| formula | space group | system | theory | calculated minimum direct band gap [eV] |
|---|---|---|---|---|
| lithium yttrium sulfide LiYS2 | P4/mmm | - | B3LYP | 1.855 |
| normal spinel Al2MgO4 | - | -4.5% uniaxial strain along [111], other dimensions held | DFT-HSE06 | 7.404 |